Selenium incorporated on the chlorine sublattice (Se_Cl) in Cs5Nb2S4Cl9 [Immm] (Wyckoff 8l, x/a = 0, y/b = 0.25, z/c = 0.13) was studied in r²SCAN+rVV10 with HSE06 band edges (remark: further charges may be stable), where its unpaired electrons (charge 0) equals 1 and its unpaired electrons (charge -1) equals 0.00.

calcium silver rhodium hydride (CaAgRhH6) [F-43m] (uniaxially strained by +1.5% along [001], zero transverse strain) was studied in HSE06+BSE, where its refractive index at 589 nm with excitons equals 2.467.

Within HSE06, Pa2NpO6 [P-3m1] is found to have a calculated band gap of 0.17 eV.

Sc4MgIr2Zn intermetallic [R-3m] was studied in r²SCAN, where its states at the Fermi level per eV per atom of its element (Sc 3d) equals 0.66, its states at the Fermi level per eV per atom of its element (Ir 5d) equals 0.26 and its states at the Fermi level per eV per atom of its element (Zn 3d) equals 0.020.

Al4BSb5 [R3m] was studied in GGA-PBEsol, where its lowest optical phonon at the zone centre (negative if imaginary) equals 35.31 cm⁻¹.

Ba3CaSn2 intermetallic [Ibam] was studied in r²SCAN, where its rms displacement at 298 K (Sn, a) equals 0.136 Å, its rms displacement at 298 K (Sn, b) equals 0.120 Å and its rms displacement at 298 K (Sn, c) equals 0.130 Å.

Within HSE06, MoNi2Al intermetallic [P4/mmm] (+3% shear deformation between [110] and [001]) is found to have a lowest optical phonon at the zone centre (negative if imaginary) of 153.3 cm⁻¹.

Ta2Ni3 [P4/nmm] was studied in r²SCAN, where its bulk modulus equals 232 GPa.